Calculated properties

Ag2ZnI4 [Pmn21, #31], Fe_Zn defect, 1 in 4 by PBEsol+U -> net spin magnetic moment per cell 3.999 μ_B, maximum local spin moment 3.690 μ_B
KLiSO4 [P31c, #159], Cd_Li defect, 1 in 6 by OFR2 -> net spin magnetic moment per cell 1 μ_B, maximum local spin moment 0.281 μ_B
MgNiP2O7 [C2, #5], As_O defect (site 1 of 4), 1 in 21 by r2SCAN -> net spin magnetic moment per cell 7.001 μ_B, maximum local spin moment 1.741 μ_B
Al2AsSb [Pm], Cd substituting for Al (site 5 of 6), 8.33% Cd by PBEsol (remark: doubtful) -> net spin magnetic moment per cell 0.391 μ_B, maximum local spin moment 0.048 μ_B
tetragonal SrHfO3, Ti_Sr defect, 1 in 8 by mBJ -> net spin magnetic moment per cell 2 μ_B, maximum local spin moment 1.777 μ_B
MgCdZn2Te4 [P3m1], Bi substituting for Te (next to 4 Zn), 1 in 16 by PBEsol (remark: doubtful: the moment doesn't fit the electron count, so bands are partly filled on this k-mesh) -> net spin magnetic moment per cell 0.555 μ_B, maximum local spin moment 0.105 μ_B
Mg2CuAs2O8 [P-1], neutral O vacancy (site 4 of 4), 26-atom cell by PBEsol -> net spin magnetic moment per cell 2 μ_B, maximum local spin moment 0.614 μ_B
Cs2GeF2Cl4 [I4/mmm, #139], Al_Ge defect, 1 in 4 by DD-PBE0 (remark: doubtful) -> net spin magnetic moment per cell 1 μ_B
double perovskite Ca2FeOsO6, Nb_Os defect, 1 in 4 by TM (remark: doubtful) -> net spin magnetic moment per cell 7 μ_B, maximum local spin moment 1.804 μ_B
Zn4B6O13 [I-43m], Ga substituting for Zn, 1 in 8 by r2SCAN+D3(BJ) -> net spin magnetic moment per cell 1 μ_B, maximum local spin moment 0.176 μ_B
ZnSiO3 ilmenite, Fe_Si defect, 1 in 8 by mBJ -> net spin magnetic moment per cell 2 μ_B, maximum local spin moment 1.704 μ_B
HfZrS2Se2 [P2/m, #10], Bi_Se defect (next to 3 Zr), 1 in 8 by SCAN+rVV10 (remark: doubtful) -> net spin magnetic moment per cell 0.052 μ_B, maximum local spin moment 0.011 μ_B